- yttrium orthosilicate (Y₂SiO₅) (P2₁/c), yttrium vacancy defect, site 4e at 0.03 0.13 0.23, in the growth that favours it most: r²SCAN with HSE06 band edges energy of defect formation with the Fermi level at the gap centre 0.70 eV
- CuZnGaSe3 (Cm), Zn on Ga's site, in the growth that favours it most: r²SCAN with HSE06 band edges (remark: further charges may be stable) energy of defect formation with the Fermi level at the gap centre -0.08 eV
- Ca₅Sn₂As₆ (Pbam), tin-on-calcium antisite, site 4g at 0.12 0.24 0, in the growth that favours it most: r²SCAN+rVV10 with HSE06 band edges (remark: further charges may be stable) energy of defect formation with the Fermi level at the gap centre 0.68 eV
- CuGePS (R3m), fluorine incorporated on the sulfur sublattice, in the growth that favours it most: r²SCAN with HSE06 band edges energy of defect formation with the Fermi level at the gap centre 1.01 eV